First-principles data

| formula | space group | system | method | E_f [eV/atom] |
|---|---|---|---|---|
| Ti2VMoTe8 | Pmm2 | - | rev-vdW-DF2 | -0.42 |
| MnCo8 | I4/mmm | - | DFT-r2SCAN | -0.01 |
| Pb4Ga4GeS12 | P-42_1c | - | r²SCAN+D3 | -0.74 |
| Ga2Sn2S5 | Pna2_1 | - | revPBE | -0.56 |
| ReTi2S2Se4 | P3m1 | - | rev-vdW-DF2 | -0.79 |
| PtInSi | P4/nmm | - | DFT-r2SCAN | -0.53 |
| TaHfSi | Fmmm | - | PET-OMAD-S (machine-learned potential) | -0.71 |
| Si0.745Ge0.255 | Fd-3m | random alloy | DFT-r2SCAN | 0.01 |
| Ti6FeCo5 | Cmmm | - | DFT-r2SCAN | -0.38 |
| Zn3Ta2O8 | C2/c | - | DFT-r2SCAN | -2.44 |
| Ru2Al4Si | Pnma | - | DFT-r2SCAN | -0.55 |
| LaPtIn | P-62m | - | DFT-r2SCAN | -1.10 |